| crystal | system | functional | remark | result |
|---|---|---|---|---|
| MoO2(10-1) (P21/c) on AlAs(110) (F-43m) | - | r²SCAN+rVV10 with HSE06 band edges | this method failed a lab check: a barrier's change between two metals on one substrate | n-type SBH 1.29 eV; p-type SBH 0.690 eV |
| Tb/ZnO(10-10) | - | r²SCAN with HSE06 band edges | this method failed its lab check; 4f levels left out | n-type SBH -0.03 eV; p-type SBH 2.52 eV |
| amorphous Sr0.7Zr0.3O1.3 on 4H-SiC | - | r²SCAN with hybrid band edges | a learned potential made the glass; this method failed a lab check: barrier for electrons | conduction band offset (CBO, Sr0.7Zr0.3O1.3 minus 4H-SiC) -0.241 eV |
| P42/mnm RuO2(100) on F-43m SiGe(110) | - | r²SCAN+rVV10 with HSE06 band edges | this method failed a lab check: a barrier's change between two metals on one substrate | n-type SBH 0.88 eV; p-type SBH 0.12 eV |
| Cs(100) (Im-3m) on LaP(100) (Fm-3m) | - | r²SCAN+rVV10 with HSE06 band edges | this method failed a lab check: a barrier's change between two metals on one substrate | n-type SBH -0.46 eV; p-type SBH 0.53 eV |
| Pd(111) on Si-ended La2SiO5(010) (X1 oxyorthosilicate structure) | - | r²SCAN+rVV10 with HSE06 band edges | - | n-type SBH 3.06 eV |
| Hf(10-11) (P63/mmc) on B4C(010) (Cm) | - | r²SCAN+rVV10 with HSE06 band edges | this method failed a lab check: a barrier's change between two metals on one substrate | n-type SBH 2.22 eV; p-type SBH 1.57 eV |
| VIr3(100) (Pm-3m) on Cu3VS4(100) (P-43m), fit 2 | - | r²SCAN+rVV10 with HSE06 band edges | this method failed a lab check: a barrier's change between two metals on one substrate | n-type SBH 0.704 eV; p-type SBH 1.30 eV |
| Yb3Si5(10-10) (P-62m) on CdBr2(0001) (P63mc) [4H polytype] | - | r²SCAN+rVV10 with HSE06 band edges | this method failed a lab check: a barrier's change between two metals on one substrate | n-type SBH 0.05 eV; p-type SBH 3.84 eV |
| RhGe on InAlAs2(110) | - | r²SCAN with HSE06 band edges | this method failed a lab check: a barrier's change between two contacts on one III–V crystal; this method failed a lab check: a barrier's change between two nitrides or other such compounds on Si or Ge | n-type SBH 0.570 eV; p-type SBH 0.790 eV |
| La(100) (Fm-3m) on BeO(10-10) (P63mc) | - | r²SCAN+rVV10 with HSE06 band edges | this method failed a lab check: a barrier's change between two metals on one substrate | n-type SBH 3.96 eV; p-type SBH 5.63 eV |
| HoS(100) (Fm-3m) on TeO2(100) (P41212) | - | r²SCAN+rVV10 with HSE06 band edges | this method failed a lab check: a barrier's change between two metals on one substrate; 4f levels left out | n-type SBH 0.84 eV; p-type SBH 3.29 eV |
| R-3m Y2C(0001) on P42/nmc HfO2(101) | - | r²SCAN+rVV10 with HSE06 band edges | this method failed a lab check: a barrier's change between two metals on one substrate | n-type SBH 0.38 eV; p-type SBH 5.92 eV |
| TbZn(100) (Pm-3m) on Sr3Sn2O7(100) (Cmcm) | - | r²SCAN+rVV10 with HSE06 band edges | this method failed a lab check: a barrier's change between two metals on one substrate; 4f levels left out | n-type SBH -0.30 eV; p-type SBH 4.43 eV |
| Ti2AlC on Ga2AsSb(110) | - | r²SCAN with HSE06 band edges | this method failed a lab check: a barrier's change between two contacts on one III–V crystal; this method failed a lab check: a barrier's change between two nitrides or other such compounds on Si or Ge | n-type SBH 0.01 eV; p-type SBH 0.40 eV |
| RhPb2/AlGaN2(0001) | - | r²SCAN with HSE06 band edges | this method failed its lab check | n-type SBH 1.54 eV; p-type SBH 2.65 eV |
| Sn(100)/CaO(001) (rock salt type) stack | - | r²SCAN+rVV10 with HSE06 band edges | - | n-type SBH 2.53 eV |
| AuSn(10-10) (P63/mmc) on ZnSnP2(101) (I-42d) | - | r²SCAN+rVV10 with HSE06 band edges | this method failed a lab check: a barrier's change between two metals on one substrate | n-type SBH 0.910 eV; p-type SBH 0.807 eV |
| CrB4(100) (Pnnm) on NbRuSb(110) (F-43m) | - | r²SCAN+rVV10 with HSE06 band edges | this method failed a lab check: a barrier's change between two metals on one substrate | n-type SBH 0.29 eV; p-type SBH 0.71 eV |
| VN(100)/1L-PtS2 contact | - | r²SCAN+rVV10 with HSE06 band edges | the sheet didn't stay whole; this method failed a lab check: a barrier's change between two contacts, against spectra | n-type SBH 0.802 eV; p-type SBH 1.848 eV |
| Pm-3m RuAl(110) on P-4m2 InGaAs2(100) [zincblende (110)] | - | r²SCAN+rVV10 with HSE06 band edges | this method failed a lab check: a barrier's change between two metals on one substrate | n-type SBH -0.0712 eV; p-type SBH 0.630 eV |
| Hf3Si2(110) (P4/mbm) on CdP2(100) (Pna21) | - | r²SCAN+rVV10 with HSE06 band edges | this method failed a lab check: a barrier's change between two metals on one substrate | n-type SBH 0.97 eV; p-type SBH 1.15 eV |
| IrO2(100) (P42/mnm) on La3TaO7(001) (Cmcm) | - | r²SCAN+rVV10 with HSE06 band edges | this method failed a lab check: a barrier's change between two metals on one substrate | n-type SBH 3.32 eV; p-type SBH 1.61 eV |
| Pt impurity at the Ni site of the NiSi(100)/Si(111) heterointerface | 1.3×10¹⁴ per cm² | HSE06 | an idealized interface; the same calculation in r2SCAN failed its lab check | n-type Schottky barrier ΦBn 0.48 eV; ΦBp 0.67 eV |